Sr-Ag compound SrAg in Pnma, no. 62; r²SCAN; permittivity at 633 nm (ε1): -8.7; permittivity at 633 nm (ε2): 9.1
scandium oxide (Sc6O5) in C2/m, no. 12; r²SCAN; daylight through a 10 nm film: 46 %; width of hyperbolic range: 0.00 eV; mean interband ε2 from 800 to 2500 nm: 46
magnesium sulfide (MgS) in R3m, no. 160, Li_{i}, in the growth that favours it most; r2SCAN with HSE06 band edges; formation energy with Fermi level at valence band top (charge +1): -2.79 eV; formation energy with Fermi level at valence band top (charge 0): 1.64 eV
thallium silver iron bromide (TlAgFe2Br8) in C2/m, no. 12; r2SCAN+U+rVV10; volume: 32.1 Å³ per atom
copper chromium titanium sulfide (Cu2CrTi3S8) in R-3m, no. 166; r²SCAN; electrons per atom (filled shells, Cu 3d): 9.6; band centre from the Fermi level (filled shells, Cu 3d): -2.63 eV; electrons per atom (filled shells, Cr 3d): 4.7; band centre from the Fermi level (filled shells, Cr 3d): -3.01 eV; electrons per atom (filled shells, Ti 3d): 2.6; band centre from the Fermi level (filled shells, Ti 3d): -3.52 eV
potassium copper selenide (K2Cu3Se3) in P6_3/mcm, no. 193, (11-21) facet; r2SCAN+rVV10; surface energy: 0.35 J/m²
AlYTeO6 in P-31c, no. 163; r²SCAN; mean Bader charge (Y): 2.37 e; mean Bader charge (Al): 2.59 e; mean Bader charge (Te): 3.47 e; mean Bader charge (O): -1.40 e
CoNiAl2 in P4/mmm; r²SCAN; states at the Fermi level per eV per atom of its element (Co 3d): 0.40; states at the Fermi level per eV per atom of its element (Ni 3d): 0.40; states at the Fermi level per eV per atom of its element (Al 3p): 0.18
ZnRhIn2 in P4/mmm; PBEsol; volume: 17.3 Å³ per atom
Tl3OBr in P6_3/mmc, no. 194; r2SCAN+rVV10; field gradient Vzz (Br): -6.64 ×10²¹ V/m²; field gradient's asymmetry (Br): 0.00; quadrupole coupling size (Br): 49.5 MHz; highest NQR line (Br): 24.8 MHz
C6H8Cu2Mo3N6O10 in P-1, no. 2; r2SCAN+rVV10; electrons per atom (filled shells, O 2p): 4.7; band centre from the valence band top (filled shells, O 2p): -4.18 eV; electrons per atom (filled shells, N 2p): 3.0; band centre from the valence band top (filled shells, N 2p): -6.04 eV; electrons per atom (filled shells, H 1s): 0.6; band centre from the valence band top (filled shells, H 1s): -7.36 eV
Ba3MgRe2O9 in P-3m1; r²SCAN; formation energy: -2.58 eV per atom